Calculated properties

melt-quenched amorphous Ta$_{16.2}$Bi$_{9.7}$Al$_{3.9}$Nb$_{2.6}$O$_{67.5}$ by r2SCAN+rVV10 (remark: a learned potential made the glass) => specific mass 7.31 g/cm^3
Li3SO4F in P-43m by TPSS => electron band mass 0.66 m_e